Computed values

Crystal, Space group, Theory, Result
wurtzite CdSe, P63mc, DFT (PBEsol), unit cell volume 113.0 Å³; number of atoms in the cell 4
ordered Sn₀.₂₅Ge₀.₇₅Se, No. 6, SevenNet-l3i5 (machine-learned potential), unit-cell volume 202.3 Å³; number of atoms in the cell 8; volume per atom 25.28 Å³
GaCuLu, No. 194, DFT (PBEsol), unit cell volume (Z = 2) 104.8 Å³
CuRhMo₆, No. 200, DFT (PBEsol), volume of the unit cell (Z = 1) 117.2 Å³
Sn₄Nb, No. 121, DFT (PBEsol), unit cell volume 244.6 Å³; number of atoms in the cell 10; volume per atom 24.46 Å³
Mg2Sc2Co, I4/mmm, DFT (PBEsol), cell volume V (10 atoms) 194.6 Å³
scheelite-type thorium germanate, -, r2SCAN+rVV10, unit-cell volume (Z = 4) 304.1 Å³; volume per atom 12.67 Å³
GaB₂As₃, No. 8, r2SCAN meta-GGA, unit-cell volume 196.4 Å³; number of formula units Z 2
W₇OsBa₁₆O₄₀, No. 8, r2SCAN meta-GGA, unit-cell volume 1961 Å³; number of formula units Z 2
AlPt₂MgCa, No. 119, SevenNet-0 (machine-learned potential), unit-cell volume (Z = 2) 200.7 Å³
β-tin nitride, No. 176, PBE+D3, volume of the conventional unit cell (Z = 2) 243.4 Å³; volume per atom 17.38 Å³
ordered KTa₀.₅Nb₀.₅O₃, No. 107, r2SCAN meta-GGA, conventional cell volume (20 atoms) 256.6 Å³
titanium trialuminide, No. 65, EAM (force field), unit cell volume (Z = 2) 136.9 Å³
cesium sulfide, No. 62, PET-OMAD-S (machine-learned potential), unit cell volume (12 atoms) 459.8 Å³
Pd₂CaO₄, No. 88, r2SCAN meta-GGA, unit cell volume 339.9 Å³; number of formula units Z 4
ordered Hf₀.₅Ti₀.₂₅Zr₀.₂₅N, No. 119, RPBE, unit cell volume (16 atoms) 185.0 Å³
TiPb₃O₅, No. 26, r2SCAN meta-GGA, unit cell volume 301.7 Å³; number of formula units Z 2
hexachloroethane, No. 12, r2SCAN+rVV10, unit cell volume (Z = 2) 348.6 Å³
La4CuZn, P4/mmm, r2SCAN meta-GGA, unit cell volume 177.5 Å³; number of formula units Z 1; volume per atom 29.58 Å³
Pd₇Sb₃, No. 12, r2SCAN meta-GGA, unit cell volume (20 atoms) 341.8 Å³
GaIn₃Ge₄O₁₄, No. 166, HSE06 hybrid DFT, volume of the unit cell (hexagonal axes) 672.8 Å³; number of formula units Z 3
NiRuGeSi, No. 6, SevenNet-l3i5 (machine-learned potential), cell volume V (Z = 2) 109.7 Å³; volume per atom 13.71 Å³
InB₃P₄, No. 115, PET-OMat-S (machine-learned potential), unit-cell volume (8 atoms) 116.8 Å³
BiNiP, No. 29, PET-OMat-S (machine-learned potential), unit cell volume 222.3 Å³; number of atoms in the cell 12
Cu3Au-type NiPt₃, -, MEAM (force field), cell volume V (Z = 1) 56.32 Å³
Ti₃Ta₅, No. 229, r2SCAN-L, unit cell volume 283.5 Å³; number of atoms in the cell 16
VZr₂HfN₄, No. 25, r2SCAN meta-GGA, unit cell volume 91.10 Å³; number of formula units Z 1
ZrCu₂SSeTe, No. 12, DFT (PBEsol), cell volume 527.7 Å³; number of formula units Z 4
VRu₂Si, No. 225, HSEsol, cell volume V 200.2 Å³; number of formula units Z 4
TaWSi₄, No. 67, r2SCAN meta-GGA, volume of the unit cell (Z = 4) 334.9 Å³; volume per atom 13.95 Å³
CuPtCsH₆, No. 149, r2SCAN meta-GGA, cell volume V 122.9 Å³; number of atoms in the cell 9
cadmium oxide, No. 225, HSE06 hybrid DFT, unit cell volume 104.2 Å³; number of formula units Z 4; volume per atom 13.03 Å³